DFT results

r²SCAN+rVV10 with HSE06 band edges gives Li on the Ca site in Ag2CaSe4Si in I222, No. 23 (remark: Its formation energy is below zero at every Fermi level, so either the crystal takes up this defect in bulk, or a competing phase that would limit it isn't listed) a transition level above valence band (0/-1) of 0.02 eV and a transition level below conduction band (0/-1) of 0.78 eV.
r²SCAN+rVV10 with HSE06 band edges predicts that the Sb vacancy in AgCaSbTe3 in P21/m, No. 11 (remark: further charges may be stable) has a transition level above valence band (+1/-3) of 0.13 eV and a transition level below conduction band (+1/-3) of 1.09 eV.
r²SCAN with HSE06 band edges predicts that N on O's site in rhombohedral LaGaO3 in R-3c has a transition level above valence band (0/-1) of 1.95 eV and a transition level below conduction band (0/-1) of 3.52 eV.
PBE0 gives a pair made of Ta on the Hf site and Al on the Hf site in HfO4Zr in Pc, No. 7 (an ordered alloy) (remark: the host may rearrange around Al_Hf–Ta_Hf(+2)) a transition level above valence band (+2/+1) of 0.78 eV.
r²SCAN with HSE06 band edges predicts that Al on the Ge site in GeO5Pb3 in P21, No. 4 (remark: further charges may be stable) has a transition level above valence band (0/-1) of 0.63 eV and a transition level below conduction band (0/-1) of 2.67 eV.
r²SCAN with HSE06 band edges predicts that Pr on the Na site in Na3O6Rb2Re in C2/m, No. 12 (site 4h at 0 0.17 0.5) (remark: further charges may be stable; 4f levels left out) has a transition level above valence band (+2/+1) of 2.14 eV and a transition level below conduction band (+2/+1) of 1.40 eV.
r²SCAN with HSE06 band edges gives S on O's site in MgO2 in Pa-3 (remark: further charges may be stable) a transition level above valence band (+1/0) of 1.47 eV and a transition level below conduction band (+1/0) of 4.89 eV.
DD-RSH-CAM gives a native O interstitial in Zn(NH3)CO3 in Pna21, No. 33 a transition level above valence band (0/-1) of 5.32 eV and a transition level below conduction band (0/-1) of 3.60 eV.
DD-RSH-CAM gives interstitial H in CuAlBr4 in P-42c a transition level above valence band (+1/0) of 2.43 eV, a transition level below conduction band (+1/0) of 3.68 eV, a transition level above valence band (0/-1) of 3.74 eV and a transition level below conduction band (0/-1) of 2.38 eV.
r²SCAN with HSE06 band edges predicts that Li on the Mg site in MgS3Zn2 in Imm2, No. 44 (remark: further charges may be stable) has a transition level above valence band (0/-1) of 0.61 eV and a transition level below conduction band (0/-1) of 3.08 eV.
DFT-HSE06 predicts that N on S's site in Ba2Cu2Cd2S5 in C2/m (site 4i at 0.13 0 0.44) has a transition level above valence band (0/-1) of 0.64 eV and a transition level below conduction band (0/-1) of 1.55 eV.
DD-RSH-CAM gives Li on the Zn site in Al2O4Zn spinel in Fd-3m, No. 227 (remark: further charges may be stable) a transition level above valence band (0/-1) of 2.05 eV and a transition level below conduction band (0/-1) of 5.86 eV.
DFT-HSE06 predicts that Y on the Mo site in molybdenite (MoS2) in P63/mmc, No. 194 (remark: further charges may be stable) has a transition level above valence band (0/-1) of 0.14 eV and a transition level below conduction band (0/-1) of 1.32 eV.
r²SCAN+rVV10 with HSE06 band edges predicts that Mg on the Cu site in BaCuScSeTe2 in Cmcm, No. 63 (remark: further charges may be stable) has a transition level above valence band (+1/0) of 1.00 eV and a transition level below conduction band (+1/0) of 0.02 eV.
r²SCAN with HSE06 band edges predicts that Cr on the Zn site in CdS4Zn3 in P-43m, No. 215 (remark: further charges may be stable) has a transition level above valence band (+2/+1) of 0.19 eV, a transition level below conduction band (+2/+1) of 2.75 eV, a transition level above valence band (+1/0) of 1.15 eV, a transition level below conduction band (+1/0) of 1.79 eV, a transition level above valence band (0/-1) of 2.58 eV and a transition level below conduction band (0/-1) of 0.36 eV.
r²SCAN+rVV10 with HSE06 band edges gives the H interstitial in AgCdCuGeSe4 in I-4, No. 82 a transition level above valence band (+1/0) of 0.81 eV and a transition level below conduction band (+1/0) of 0.01 eV.
DFT-HSE06 predicts that N on the S site in Cu2HfSTe2 in C2/m, No. 12 has a transition level above valence band (0/-1) of 0.02 eV and a transition level below conduction band (0/-1) of 0.38 eV.
DFT-HSE06 gives Zn on the Li site in rock salt HLi (remark: further charges may be stable) a transition level above valence band (+1/-1) of 3.89 eV and a transition level below conduction band (+1/-1) of 0.08 eV.
r²SCAN+rVV10 with HSE06 band edges gives the Te vacancy in InTe in R-3m, No. 166 a transition level above valence band (0/-1) of 0.49 eV, a transition level below conduction band (0/-1) of 0.47 eV, a transition level above valence band (-1/-2) of 0.62 eV and a transition level below conduction band (-1/-2) of 0.33 eV.
DFT-HSE06 predicts that Co on the Zn site in O4Sc2Zn in Fd-3m, No. 227 has a transition level above valence band (+2/+1) of 0.16 eV, a transition level below conduction band (+2/+1) of 4.72 eV, a transition level above valence band (+1/0) of 1.32 eV and a transition level below conduction band (+1/0) of 3.56 eV.
r²SCAN+rVV10 with HSE06 band edges gives the Sb vacancy in BiSb3Se6 in P21/m, No. 11 (site 2e at 0.59 0.25 0.64) a transition level above valence band (+1/-3) of 0.17 eV and a transition level below conduction band (+1/-3) of 0.65 eV.
DD-RSH-CAM predicts that P vacancy in luzonite-type InGa3P4 in P-43m (remark: further charges may be stable) has a transition level above valence band (+3/+1) of 0.09 eV, a transition level below conduction band (+3/+1) of 2.06 eV, a transition level above valence band (+1/0) of 1.14 eV, a transition level below conduction band (+1/0) of 1.01 eV, a transition level above valence band (0/-1) of 1.24 eV and a transition level below conduction band (0/-1) of 0.91 eV.
r²SCAN with HSE06 band edges predicts that F on the O site in O2Te in Fdd2, No. 43 (remark: further charges may be stable) has a transition level above valence band (+1/-1) of 2.81 eV and a transition level below conduction band (+1/-1) of 1.59 eV.
r²SCAN+rVV10 with HSE06 band edges gives the H vacancy in CsOH·3H2O in P21/c, No. 14 (site 4e at 0.35 0.66 0.41) a transition level above valence band (+3/+2) of 0.86 eV, a transition level below conduction band (+3/+2) of 5.65 eV, a transition level above valence band (+2/+1) of 1.87 eV, a transition level below conduction band (+2/+1) of 4.64 eV, a transition level above valence band (+1/-1) of 2.25 eV and a transition level below conduction band (+1/-1) of 4.26 eV.
DFT-HSE06 predicts that the O vacancy in Ag2O3Te in P21/c, No. 14 (remark: further charges may be stable; From another starting structure this defect rearranged the whole cell, so a lower form exists, its energies are upper limits, and its levels may be wrong) has a transition level above valence band (+2/+1) of 0.50 eV, a transition level below conduction band (+2/+1) of 2.61 eV, a transition level above valence band (+1/0) of 0.92 eV and a transition level below conduction band (+1/0) of 2.20 eV.
DD-RSH-CAM gives Li on the Ca site in Ca2HfO6Zr in P21/c, No. 14 a transition level above valence band (0/-1) of 1.84 eV and a transition level below conduction band (0/-1) of 5.41 eV.
DFT-HSE06 predicts that F on the Te site in B3 BeTe (remark: further charges may be stable) has a transition level above valence band (+1/-1) of 1.86 eV, a transition level below conduction band (+1/-1) of 0.83 eV, a transition level above valence band (-1/-2) of 2.03 eV and a transition level below conduction band (-1/-2) of 0.67 eV.
DD-RSH-CAM gives the Si vacancy in Ga2SeSi in I-42d, No. 122 (remark: further charges may be stable) a transition level above valence band (+2/0) of 0.53 eV, a transition level below conduction band (+2/0) of 1.30 eV, a transition level above valence band (0/-1) of 0.67 eV, a transition level below conduction band (0/-1) of 1.15 eV, a transition level above valence band (-1/-2) of 0.85 eV and a transition level below conduction band (-1/-2) of 0.98 eV.
r²SCAN with HSE06 band edges gives the S vacancy in AsNa3S3 in P213, No. 198 a transition level above valence band (+2/+1) of 0.45 eV, a transition level below conduction band (+2/+1) of 2.98 eV, a transition level above valence band (+1/0) of 1.76 eV and a transition level below conduction band (+1/0) of 1.67 eV.
DFT-r2SCAN gives Sb on Ge's site next to a vacancy of Ge in rutile GeO2 in P42/mnm a transition level above valence band (-2/-3) of 1.06 eV.
DFT-HSE06 gives the H interstitial in AgO4PZn in P21, No. 4 a transition level above valence band (+1/-1) of 3.12 eV and a transition level below conduction band (+1/-1) of 0.77 eV.
r²SCAN with HSE06 band edges predicts that As on the Nb site in trigonal LiNbO3 has a transition level above valence band (+4/+1) of 1.14 eV, a transition level below conduction band (+4/+1) of 3.90 eV, a transition level above valence band (+1/0) of 1.22 eV, a transition level below conduction band (+1/0) of 3.82 eV, a transition level above valence band (0/-2) of 3.70 eV and a transition level below conduction band (0/-2) of 1.33 eV.